Task: estimate the r2SCAN+rVV10 result for C16H8F6O6S2 (space group P-1).
Answer: n-type DOS effective mass 6.2 mₑ, effective DOS Nc (T = 300 K) 3.9e+20 cm^-3, energy separation between the two lowest conduction bands 1.39 eV, effective hole mass 3.1 mₑ, valence band DOS mass 7.2 mₑ and effective DOS Nv (T = 300 K) 4.9e+20 cm^-3

Q: What does r2SCAN+rVV10 give for C22H34O4 (space group P-1)?
A: The n-type DOS effective mass is 5.9 mₑ, the effective DOS Nc (T = 300 K) is 3.6e+20 cm^-3, the energy separation between the two lowest conduction bands is 0.04 eV, the effective hole mass is 6.5 mₑ, the valence band DOS mass is 7.4 mₑ and the effective DOS Nv (T = 300 K) is 5.1e+20 cm^-3.

Q: What does DFT (r2SCAN) give for SnCu4Sr (space group F-43m)?
A: The n-type DOS effective mass is 0.38 mₑ, the effective DOS Nc (T = 300 K) is 6e+18 cm^-3, the energy separation between the two lowest conduction bands is 3.11 eV, the effective hole mass is 0.42 mₑ, the valence band DOS mass is 2.0 mₑ and the effective DOS Nv (T = 300 K) is 6.9e+19 cm^-3.

Q: What does r2SCAN+U give for GaFeLa2O6 (space group P21/c)?
A: The n-type DOS effective mass is 8.8 mₑ, the effective DOS Nc (T = 300 K) is 6.5e+20 cm^-3, the energy of the next same-spin conduction band above the lowest conduction band is 0.00 eV, the effective hole mass is 1.2 mₑ, the valence band DOS mass is 2.4 mₑ and the effective DOS Nv (T = 300 K) is 9.1e+19 cm^-3.

Q: What does DFT (r2SCAN) give for ScLi3Se3 (space group R-3)?
A: The n-type DOS effective mass is 6.9 mₑ, the effective DOS Nc (T = 300 K) is 4.5e+20 cm^-3, the energy separation between the two lowest conduction bands is 0.01 eV, the effective hole mass is 0.58 mₑ, the valence band DOS mass is 0.83 mₑ and the effective DOS Nv (T = 300 K) is 1.9e+19 cm^-3.

Q: What does DFT (r2SCAN) give for ZnBaF6 (space group R-3m)?
A: The n-type DOS effective mass is 13 mₑ, the effective DOS Nc (T = 300 K) is 1.2e+21 cm^-3, the energy of the next same-spin conduction band above the lowest conduction band is 0.00 eV, the effective hole mass is 3.9 mₑ, the valence band DOS mass is 4.8 mₑ and the effective DOS Nv (T = 300 K) is 2.6e+20 cm^-3.

Task: estimate the r2SCAN+rVV10 result for C16H19BrO3S (space group P-1).
Answer: n-type DOS effective mass 3.4 mₑ, effective DOS Nc (T = 300 K) 1.6e+20 cm^-3, energy separation between the two lowest conduction bands 0.16 eV, effective hole mass 3.5 mₑ, valence band DOS mass 5.4 mₑ and effective DOS Nv (T = 300 K) 3.1e+20 cm^-3

Q: What does r2SCAN+rVV10 give for ScAgTlBr6 (space group C2)?
A: The n-type DOS effective mass is 4.9 mₑ, the effective DOS Nc (T = 300 K) is 2.7e+20 cm^-3, the energy of the next same-spin conduction band above the lowest conduction band is 2.53 eV, the effective hole mass is 2.2 mₑ, the valence band DOS mass is 3.2 mₑ and the effective DOS Nv (T = 300 K) is 1.5e+20 cm^-3.

Task: estimate the DFT (r2SCAN) result for Na3In2P3O12 (space group C2/c).
Answer: n-type DOS effective mass 0.47 mₑ, effective DOS Nc (T = 300 K) 8.1e+18 cm^-3, energy separation between the two lowest conduction bands 1.54 eV, effective hole mass 9.5 mₑ, valence band DOS mass 12 mₑ and effective DOS Nv (T = 300 K) 1.1e+21 cm^-3

Task: estimate the r2SCAN+U+rVV10 result for CrSbO2F6 (space group P-1).
Answer: n-type DOS effective mass 22 mₑ, effective DOS Nc (T = 300 K) 2.6e+21 cm^-3, energy of the next same-spin conduction band above the lowest conduction band 0.00 eV, valence band DOS mass 22 mₑ, effective DOS Nv (T = 300 K) 2.6e+21 cm^-3 and energy offset ΔE to the next same-spin valence band 0.04 eV

Q: What does DFT (r2SCAN) give for TmTbCF2 (space group P3m1)?
A: The n-type DOS effective mass is 1.4 mₑ, the effective DOS Nc (T = 300 K) is 4.1e+19 cm^-3, the energy separation between the two lowest conduction bands is 3.08 eV, the effective hole mass is 2.4 mₑ, the valence band DOS mass is 8.2 mₑ and the effective DOS Nv (T = 300 K) is 5.9e+20 cm^-3.

Task: estimate the r2SCAN+rVV10 result for CdAg2GeTe3Se (space group Cm).
Answer: n-type DOS effective mass 0.084 mₑ, effective DOS Nc (T = 300 K) 6.1e+17 cm^-3, energy separation between the two lowest conduction bands 1.55 eV, effective hole mass 0.44 mₑ, valence band DOS mass 0.96 mₑ and effective DOS Nv (T = 300 K) 2.3e+19 cm^-3

Task: estimate the DFT (r2SCAN) result for Ba2Ag(PO4)2 (space group C2/m).
Answer: n-type DOS effective mass 6.3 mₑ, effective DOS Nc (T = 300 K) 4e+20 cm^-3, energy of the next same-spin conduction band above the lowest conduction band 3.23 eV, effective hole mass 4.1 mₑ, valence band DOS mass 6.0 mₑ and effective DOS Nv (T = 300 K) 3.7e+20 cm^-3

Task: estimate the DFT (r2SCAN) result for Rb2Ag(SCN)3 (space group P21/c).
Answer: n-type DOS effective mass 0.97 mₑ, effective DOS Nc (T = 300 K) 2.4e+19 cm^-3, energy separation between the two lowest conduction bands 0.09 eV, effective hole mass 3.8 mₑ, valence band DOS mass 3.9 mₑ and effective DOS Nv (T = 300 K) 1.9e+20 cm^-3

Task: estimate the DFT (r2SCAN) result for B-type Tm2O3.
Answer: n-type DOS effective mass 1.0 mₑ, effective DOS Nc (T = 300 K) 2.6e+19 cm^-3, energy separation between the two lowest conduction bands 0.72 eV, effective hole mass 2.8 mₑ, valence band DOS mass 3.4 mₑ and effective DOS Nv (T = 300 K) 1.6e+20 cm^-3

Task: estimate the r2SCAN+U result for RuMnLi3O6 (space group C2).
Answer: n-type DOS effective mass 9.7 mₑ, effective DOS Nc (T = 300 K) 7.6e+20 cm^-3, energy of the next same-spin conduction band above the lowest conduction band 0.02 eV, energy separation to the opposite-spin conduction band minimum 1.64 eV, effective hole mass 4.4 mₑ and valence band DOS mass 4.2 mₑ

Q: What does r2SCAN+rVV10 give for C13H14Cl2N4OZn (space group P2/c)?
A: The n-type DOS effective mass is 7.1 mₑ, the effective DOS Nc (T = 300 K) is 4.7e+20 cm^-3, the energy separation between the two lowest conduction bands is 0.00 eV, the effective hole mass is 13 mₑ, the valence band DOS mass is 12 mₑ and the effective DOS Nv (T = 300 K) is 1e+21 cm^-3.

Task: estimate the r2SCAN+rVV10 result for KLaSiS4 (space group P21/m).
Answer: n-type DOS effective mass 2.1 mₑ, effective DOS Nc (T = 300 K) 7.6e+19 cm^-3, energy separation between the two lowest conduction bands 0.40 eV, effective hole mass 0.84 mₑ, valence band DOS mass 2.9 mₑ and effective DOS Nv (T = 300 K) 1.2e+20 cm^-3

Task: estimate the DFT (r2SCAN) result for Pd2TlF5 (space group Imma).
Answer: n-type DOS effective mass 1.8 mₑ, effective DOS Nc (T = 300 K) 6e+19 cm^-3, energy of the next same-spin conduction band above the lowest conduction band 0.14 eV, effective hole mass 1.3 mₑ, valence band DOS mass 3.7 mₑ and effective DOS Nv (T = 300 K) 1.8e+20 cm^-3

Task: estimate the r2SCAN+rVV10 result for MgSrRaP2 (space group Cmc21).
Answer: n-type DOS effective mass 0.48 mₑ, effective DOS Nc (T = 300 K) 8.3e+18 cm^-3, energy separation between the two lowest conduction bands 0.91 eV, effective hole mass 0.69 mₑ, valence band DOS mass 0.82 mₑ and effective DOS Nv (T = 300 K) 1.9e+19 cm^-3

Task: estimate the r2SCAN+rVV10 result for Rb5SbS4Br2 (space group Amm2).
Answer: n-type DOS effective mass 1.2 mₑ, effective DOS Nc (T = 300 K) 3.4e+19 cm^-3, energy separation between the two lowest conduction bands 1.08 eV, effective hole mass 4.0 mₑ, valence band DOS mass 4.5 mₑ and effective DOS Nv (T = 300 K) 2.4e+20 cm^-3

Task: estimate the DFT (r2SCAN) result for ReRb2Cs3O6 (space group C2/m).
Answer: n-type DOS effective mass 1.3 mₑ, effective DOS Nc (T = 300 K) 3.9e+19 cm^-3, energy separation between the two lowest conduction bands 0.29 eV, effective hole mass 6.5 mₑ, valence band DOS mass 15 mₑ and effective DOS Nv (T = 300 K) 1.4e+21 cm^-3

Q: What does DFT (r2SCAN) give for PtCu2Y2SrBa2O10 (space group C2/m)?
A: The n-type DOS effective mass is 19 mₑ, the effective DOS Nc (T = 300 K) is 2e+21 cm^-3, the energy of the next same-spin conduction band above the lowest conduction band is 0.92 eV, the effective hole mass is 5.4 mₑ, the valence band DOS mass is 5.3 mₑ and the effective DOS Nv (T = 300 K) is 3.1e+20 cm^-3.

Q: What does r2SCAN+rVV10 give for SnTl2Cl2F2 (space group I4/mmm)?
A: The n-type DOS effective mass is 3.0 mₑ, the effective DOS Nc (T = 300 K) is 1.3e+20 cm^-3, the energy separation between the two lowest conduction bands is 0.25 eV, the effective hole mass is 0.46 mₑ, the valence band DOS mass is 1.3 mₑ and the effective DOS Nv (T = 300 K) is 3.8e+19 cm^-3.

Q: What does DFT (r2SCAN) give for ThCrS3 (space group Pnma)?
A: The n-type DOS effective mass is 3.3 mₑ, the effective DOS Nc (T = 300 K) is 1.5e+20 cm^-3, the energy of the next same-spin conduction band above the lowest conduction band is 0.00 eV, the effective hole mass is 5.9 mₑ, the valence band DOS mass is 4.0 mₑ and the effective DOS Nv (T = 300 K) is 2e+20 cm^-3.

Task: estimate the r2SCAN+rVV10 result for Rb2GeOSeS (space group C2/m).
Answer: n-type DOS effective mass 0.41 mₑ, effective DOS Nc (T = 300 K) 6.7e+18 cm^-3, energy separation between the two lowest conduction bands 1.44 eV, effective hole mass 3.6 mₑ, valence band DOS mass 4.8 mₑ and effective DOS Nv (T = 300 K) 2.7e+20 cm^-3

Task: estimate the r2SCAN+rVV10 result for SrTeS2 (space group C2/c).
Answer: n-type DOS effective mass 0.61 mₑ, effective DOS Nc (T = 300 K) 1.2e+19 cm^-3, energy separation between the two lowest conduction bands 0.09 eV, effective hole mass 1.1 mₑ, valence band DOS mass 4.6 mₑ and effective DOS Nv (T = 300 K) 2.4e+20 cm^-3

Q: What does r2SCAN+rVV10 give for Zr6CoBr15 (space group Im-3m)?
A: The n-type DOS effective mass is 3.2 mₑ, the effective DOS Nc (T = 300 K) is 1.4e+20 cm^-3, the energy separation between the two lowest conduction bands is 0.00 eV, the effective hole mass is 0.96 mₑ, the valence band DOS mass is 1.8 mₑ and the effective DOS Nv (T = 300 K) is 6.2e+19 cm^-3.

Q: What does r2SCAN+U give for MnKFr2F6 (space group I4/mmm)?
A: The n-type DOS effective mass is 6.4 mₑ, the effective DOS Nc (T = 300 K) is 4e+20 cm^-3, the energy of the next same-spin conduction band above the lowest conduction band is 3.16 eV, the energy separation to the opposite-spin conduction band minimum is 2.08 eV, the effective hole mass is 7.4 mₑ and the valence band DOS mass is 12 mₑ.

Q: What does r2SCAN+rVV10 give for ZnBiO2F (space group P21/m)?
A: The n-type DOS effective mass is 1.3 mₑ, the effective DOS Nc (T = 300 K) is 3.7e+19 cm^-3, the energy separation between the two lowest conduction bands is 0.82 eV, the effective hole mass is 1.6 mₑ, the valence band DOS mass is 12 mₑ and the effective DOS Nv (T = 300 K) is 1.1e+21 cm^-3.

Task: estimate the r2SCAN+rVV10 result for BaMgS2 (space group Pmmn).
Answer: n-type DOS effective mass 0.52 mₑ, effective DOS Nc (T = 300 K) 9.5e+18 cm^-3, energy separation between the two lowest conduction bands 0.90 eV, effective hole mass 0.84 mₑ, valence band DOS mass 0.84 mₑ and effective DOS Nv (T = 300 K) 1.9e+19 cm^-3

Task: estimate the r2SCAN+rVV10 result for Ba2As3 (space group P21/c).
Answer: n-type DOS effective mass 1.3 mₑ, effective DOS Nc (T = 300 K) 3.7e+19 cm^-3, energy separation between the two lowest conduction bands 0.10 eV, effective hole mass 1.5 mₑ, valence band DOS mass 2.0 mₑ and effective DOS Nv (T = 300 K) 7.4e+19 cm^-3